First-principles data

r2SCAN + SOC run on Bi₂Se₃ (C2/m) (remark: The undoped crystal's own electrons and holes change the coefficient by 10 μV/K or more up to 10¹⁹ per cm³ at 600 K and up to 10²⁰ at 900 K, and the second set's often at heavier doping and lower temperature too. Those values, of which some even have their sign reversed, hang on the gap, and on giving electrons and holes the same relaxation time. r2SCAN usually makes a gap too narrow. HSE06 gives these bands a gap of 0.57 eV) finished: 300 K thermoelectric power (TEP) without doping = -343 uV/K, 600 K thermoelectric power (TEP) without doping = -170 uV/K, 900 K thermoelectric power (TEP) without doping = -112 uV/K
mBEEF run on AuV (Pmma) finished: theoretical energy gap = 0.00 eV
r2SCAN run on CaLaPd₁₀ (Pmmm) finished: electric field gradient Vzz at Ca = 2.71 ×10²¹ V/m², ηQ(Ca) = 0.03, Ca quadrupolar coupling constant CQ (absolute value) = 2.67 MHz, position of the highest-frequency peak in the calcium NQR spectrum = 0.573 MHz, electric field gradient Vzz at La = 9.48 ×10²¹ V/m², ηQ(La) = 0.00
r2SCAN+rVV10 run on Fm-3m Pd(111) on P-3m1 Sb2Te(0001) finished: work of separation (WoS) = 2.21 J m⁻², shortest interfacial contact distance = 2.46 angstrom, work function of the film minus that of the substrate = 0.90 eV
LDA run on Br₃FH₂In₂ (P3m1) (remark: doubtful: it includes the strain energy of another functional's geometry) finished: formation energy per atom = -0.79 eV per atom
r2SCAN+rVV10 run on AsLaSeZn (R3̄m) finished: me* = 0.16 m₀
r2SCAN run on SrMg2Ag2 (I4/mmm) finished: plasma frequency ωp = 5.70 eV, Fermi velocity vF (rms) = 7.47 ×10⁵ m/s, product of electrical resistivity ρ and carrier mean free path λ = 12.8 ×10⁻¹⁶ Ω m², minimum plasma frequency = 5.34 eV, largest intraband plasma frequency = 5.88 eV, ρ0λ along the best axis = 11.9 ×10⁻¹⁶ Ω m²
r2SCAN run on Co₄Ga₅Ru (P4/mmm), recoil-free γ-ray resonance absorption by ruthenium-99 finished: Ru isomer shift δ (vs. Ru metal) = -0.56 mm/s, e²qQ for Ru = -0.30 mm/s, electric field gradient Vzz at Ru = -3.83 ×10²¹ V/m², ηQ(Ru) = 0.82
r2SCAN+rVV10 run on Se₂SrTe (Pm) finished: theoretical Eg (with SOC) = 0.00 eV
r2SCAN run on O₈Sr₂Zr₃ (C2/m), at a temperature of 600 K finished: phonon frequency below which 50% of the heat is carried for a grain size of 100 nm = 67 cm⁻¹, phonon frequency below which 90% of the heat is carried for a grain size of 100 nm = 220 cm⁻¹
Boltzmann equation in the hybrid HSE06 run on Mn₄O₉Ta₂ (P3̄c1) (remark: without scattering by spins) finished: maximum-to-minimum directional phonon thermal conductivity ratio at room temperature from HSE06 = 1.17, κL along the lowest-κL direction (HSE06, 300 K) = 3.52 W/m-K, mean phonon thermal conductivity at room temperature from Boltzmann transport with the HSE06 hybrid functional = 3.72 W/m-K
r2SCAN run on FePt₂Ta (I4/mmm), (100) face, 7.7 Å thick film (remark: doubtful) finished: workfunction = 4.97 eV
r2SCAN+rVV10 run on Ba6Ge2Br3Cl (C2/m) finished: mean net atomic charge of Ba from Bader analysis = 1.29 e, mean net atomic charge of Ge from Bader analysis = -2.08 e, mean net atomic charge of Br from Bader analysis = -0.89 e, mean net atomic charge of Cl from Bader analysis = -0.90 e
r2SCAN with HSE06 band edges run on Cu₂S₃SiTeZn (Cm), Pm dopant on a Cu site (Pm_Cu) (remark: further charges may be stable) finished: zero-phonon line energy E_ZPL for capture of a hole by the defect with charge +1 = 1.06 eV, relaxation energy E_rel (hole capture, initial charge +1) = 0.24 eV, mean phonon energy Eph for capture of a hole by the +1 charge state = 31 meV, lower bound on the Huang–Rhys factor S for hole capture in charge state +1 = 7.9, classical nonradiative hole-trapping barrier (defect charge +1 before capture) = 0.68 eV, vertical emission energy for radiative hole capture by the +1 state = 0.81 eV
r2SCAN+rVV10 run on PbS (Pnma) finished: formation energy per atom = -0.66 eV per atom [measured: PbS (Fm-3m): formation enthalpy -100 kJ/mol (298 K)]
r2SCAN0 run on orpiment (As2S3) (P21/c) finished: θ_Debye = 175 K [measured: As2S3 (amorphous): Debye temperature 171 K (from elastic constants, sound velocities)]
r2SCAN run on Cu₂GeSSeTe₂Zn (Cm), at the lattice parameters of Cu₂ZnSiSeSTe₂ (remark: without LO-TO splitting) finished: highest optical phonon frequency at Γ = 316 cm⁻¹
r2SCAN+rVV10 run on Pa₂Pb₃Se₈ (C2/m), neutral vacant Se site (Va_Se), Se-rich chemical potentials, position 4i, (x, y, z) = (0.36, 0, 0.27) finished: unrelaxed E_form = 2.66 eV, change in total magnetization = 2 Bohr magnetons
r2SCAN run on HgGa4As4S (R3m) finished: occupation n_5d per Hg atom = 9.9, centroid of the occupied Hg 5d PDOS (E_VBM = 0) = -6.86 eV, occupation n_4s per Ga atom = 1.1, centroid of the occupied Ga 4s PDOS (E_VBM = 0) = -7.00 eV, occupation n_4p per Ga atom = 1.8, occupation n_4s per As atom = 1.5
r2SCAN+rVV10 run on fcc Cu (100)/orthorhombic AgCu₂PS₄ (010) (remark: this method failed a lab check: work of separation) finished: work of separation (WoS) = 1.25 J m⁻²
r2SCAN+rVV10 run on Cs₃LiNp₃Se₈ (R3̄m) finished: formation energy per atom = -1.57 eV per atom
r2SCAN+rVV10 run on β-NaN₃ (011̄2)/trigonal La₂O₃ (011̄1) finished: work of separation (WoS) = 0.44 J m⁻², shortest interfacial contact distance = 2.27 angstrom, interfacial dipole = -0.57 eV
r2SCAN + SOC run on hexagonal CdTe (remark: The undoped crystal's own electrons and holes change the coefficient by 10 μV/K or more up to 10¹⁸ per cm³ at 900 K, and the second set's often at heavier doping and lower temperature too. Those values hang on the gap, and on giving electrons and holes the same relaxation time. r2SCAN usually makes a gap too narrow. HSE06 gives these bands a gap of 1.32 eV) finished: a-axis electrical conductivity per relaxation time σ/τ of the undoped material at 600 K = 0.00017 ×10¹⁸ per Ω m s, a-axis electrical conductivity per relaxation time σ/τ of the undoped material at 900 K = 0.0081 ×10¹⁸ per Ω m s, σcc/τ at zero doping and T = 600 K = 0.00019 ×10¹⁸ per Ω m s, σcc/τ at zero doping and T = 900 K = 0.0091 ×10¹⁸ per Ω m s
r2SCAN+U run on Ba₃Fe₂HfO₉ (P3̄m1) finished: slope of ln(magnetic moment) vs. ln(volume) = 0.37, K = 151 GPa
r2SCAN run on AgGa₀.₃₇₅Al₀.₆₂₅Se₂ (I4̄2d), randomly mixed alloy finished: mean atomic volume = 24.7 Å³/atom
r2SCAN+rVV10 run on As₄CdIn₄Se (R3m) (remark: may be too low, without LO-TO splitting) finished: maximum phonon frequency = 233 cm⁻¹
DD-RSH-CAM run on BBa₂BrO₃ (P3̄m1), vacant Ba site (Va_Ba), 2d site at (1/3, 2/3, 0.07) finished: charge-state transition level (0/−1) under the CBM = 5.68 eV, charge-state transition level (−1/−2) referenced to the VBM = 2.33 eV, charge-state transition level (−1/−2) under the CBM = 4.54 eV
r2SCAN run on CoLa₂Sr (R3̄m) finished: La quadrupolar coupling constant CQ (absolute value) = 11.6 MHz, position of the highest-frequency peak in the lanthanum NQR spectrum = 2.48 MHz, electric field gradient Vzz at Co = -0.76 ×10²¹ V/m², ηQ(Co) = 0.00, Co quadrupolar coupling constant CQ (absolute value) = 7.67 MHz, position of the highest-frequency peak in the cobalt NQR spectrum = 1.64 MHz
rev-vdW-DF2 run on Ge₂Se₃ (R3̄) finished: mean atomic volume = 23.6 Å³/atom
r2SCAN shifted to the HSE06 gap run on CsZn2HP2O8 (Cmce) finished: direct-transition absorption onset at α = 1 × 10⁴ cm⁻¹ = 6.93 eV, theoretical onset–gap separation (E_onset − E_gap) = 0.89 eV, direct-transition absorption onset at α = 10 × 10⁴ cm⁻¹ = 7.42 eV, direct-transition absorption coefficient α(589 nm) = 0.00 per μm, photovoltaic efficiency limit of a 0.5 μm film from direct optical transitions = 0.0 %
r2SCAN+rVV10 run on cubic YP (100)/cubic Si (100) (remark: this method failed a lab check: work of separation) finished: work of separation (WoS) = 1.25 J m⁻²
r2SCAN run on GaSn (Cmcm) finished: formation energy per atom = 0.14 eV per atom